r²SCAN gives tetragonal NaAmNb4O12 in I4/mmm, #139 an energy above the convex hull of 58 meV atom⁻¹, an E$_{coh}$ per atom of 6.41 eV/atom, a ρ$_{calc}$ of 5.68 g/cm3 and an E$_{form}$ (SOC) of -2.906 eV/atom.
r2SCAN+rVV10 predicts that monoclinic Fr$_{2}$H$_{2}$Po in C2/c has an energy above the convex hull of 0.0 meV atom⁻¹, a ρ$_{calc}$ of 5.74 g/cm3 and an E$_{form}$ (SOC) of -0.617 eV/atom.
r2SCAN+rVV10 predicts that monoclinic Rb$_{3}$PaV$_{2}$Te$_{6}$ in C2/m has an energy above the convex hull of 0.0 meV atom⁻¹, an E$_{coh}$ per atom of 3.87 eV/atom, a ρ$_{calc}$ of 5.67 g/cm3 and an E$_{form}$ (SOC) of -1.023 eV/atom.
r2SCAN+U+rVV10 gives monoclinic CoMnO$_{4}$ in C2/m an energy above the convex hull of 147 meV atom⁻¹ and a ρ$_{calc}$ of 4.83 g/cm3.
r2SCAN+rVV10 predicts that RbScSiSe4 in P21/m has an energy above the convex hull of 30 meV atom⁻¹, an E$_{coh}$ per atom of 4.25 eV/atom and a ρ$_{calc}$ of 4.14 g/cm3.
r²SCAN predicts that BeZnSn2As4 in I-42m has an energy above the convex hull of 4 meV atom⁻¹, an E$_{coh}$ per atom of 3.16 eV/atom, a ρ$_{calc}$ of 5.35 g/cm3 and an E$_{form}$ (SOC) of -0.252 eV/atom.
r²SCAN gives monoclinic double perovskite Sr$_{2}$CaMoO$_{6}$ an energy above the convex hull of 0.0 meV atom⁻¹, an E$_{coh}$ per atom of 5.77 eV/atom and a ρ$_{calc}$ of 4.90 g/cm3.
r²SCAN predicts that rhombohedral Na$_{4}$Sc$_{3}$AlO$_{8}$ in R$\bar{3}$m has an energy above the convex hull of 50 meV atom⁻¹, an E$_{coh}$ per atom of 5.66 eV/atom and a ρ$_{calc}$ of 3.57 g/cm3.
r2SCAN+U gives KPbCrF6 in P-31c an energy above the convex hull of 57 meV atom⁻¹, a ρ$_{calc}$ of 4.76 g/cm3 and an E$_{form}$ (SOC) of -2.845 eV/atom.
r²SCAN predicts that Cs2KPd3F12 in C2 has an energy above the convex hull of 23 meV atom⁻¹, an E$_{coh}$ per atom of 3.48 eV/atom and a ρ$_{calc}$ of 4.52 g/cm3.
r2SCAN+U gives triclinic Lu$_{2}$FeTiO$_{6}$ in P$\bar{1}$ an energy above the convex hull of 90 meV atom⁻¹ and a ρ$_{calc}$ of 7.73 g/cm3.
r²SCAN predicts that RbAl(SeO4)2 in P-3m1 has an energy above the convex hull of 62 meV atom⁻¹, an E$_{coh}$ per atom of 4.12 eV/atom and a ρ$_{calc}$ of 3.46 g/cm3.
r²SCAN predicts that RbKPtC2 in P3m1 has an energy above the convex hull of 6 meV atom⁻¹, an E$_{coh}$ per atom of 4.67 eV/atom, a ρ$_{calc}$ of 4.55 g/cm3 and an E$_{form}$ (SOC) of -0.143 eV/atom.
r2SCAN+U predicts that V2OF5 in P1 has an energy above the convex hull of 0.0 meV atom⁻¹ and a ρ$_{calc}$ of 3.54 g/cm3.
r²SCAN gives tetragonal CdFePa$_{2}$O$_{8}$ in I$\bar{4}$ an energy above the convex hull of 91 meV atom⁻¹, an E$_{coh}$ per atom of 6.20 eV/atom, a ρ$_{calc}$ of 8.19 g/cm3 and an E$_{form}$ (SOC) of -2.779 eV/atom.
r²SCAN gives trigonal CdRu$_{2}$O$_{6}$ in P$\bar{3}$1m an energy above the convex hull of 5 meV atom⁻¹, an E$_{coh}$ per atom of 4.55 eV/atom and a ρ$_{calc}$ of 6.26 g/cm3.